Calculated properties

Compound  Symmetry  Functional  Remark  Result
Al1 B1 N1 Sb1  #156  rev-vdW-DF2  -  conventional cell volume 63.94 Å³; number of atoms in the cell 4
Au2 Nb1 Pd6  #71  PET-OMAD-S (machine-learned potential)  -  conventional cell volume (Z = 2) 274.0 Å³
As2 In2 Sr1  #194  r2SCAN+rVV10  -  conventional cell volume (Z = 2) 280.8 Å³; volume per atom 28.08 Å³
Hf2Co  I4/mcm  HSE  -  conventional cell volume (Z = 4) 215.4 Å³; volume per atom 17.95 Å³
Bi1 Na1 O2  #105  r2SCAN+rVV10  -  conventional cell volume 241.1 Å³; number of atoms in the cell 16
wolframite-type scandium tantalate  -  GGA-PBEsol  -  conventional cell volume 139.2 Å³; number of atoms in the cell 12; volume per atom 11.60 Å³
Al1 Hf1 Ni1 Zn1  #216  GGA-PBEsol  -  conventional cell volume (Z = 4) 232.9 Å³
Al5 Ni2 Ru1 Ti2  #123  GGA-PBEsol  -  conventional cell volume (Z = 1) 137.2 Å³
Cd1 N2 Si1  #122  HISS  -  conventional cell volume (16 atoms) 184.4 Å³; volume per atom 11.53 Å³
Bi1 Br3 Li4 S2  #156  r2SCAN+D4  -  conventional cell volume 478.0 Å³; number of atoms in the cell 20; volume per atom 23.90 Å³
potassium germanium iodide (KGeI3)  #161  r2SCAN+rVV10  -  conventional cell volume (hexagonal axes) 1222 Å³; number of atoms in the cell 30
Hg2ZnTe3  Imm2  GGA-PBE  -  conventional cell volume 410.8 Å³; number of atoms in the cell 12; volume per atom 34.24 Å³
Zr2CrTiMn2  Cmcm  PET-OMat-S (machine-learned potential)  -  conventional cell volume (24 atoms) 373.2 Å³
HgIn3  Pm-3m  r²SCAN  -  conventional cell volume 102.4 Å³; number of formula units Z 1
Co1 N1 Ni2 Pt1  #123  LDA  not the ground state  conventional cell volume (5 atoms) 51.37 Å³
MgSc2ZrO6  Ibca  r²SCAN  -  conventional cell volume 951.2 Å³; number of formula units Z 8; volume per atom 11.89 Å³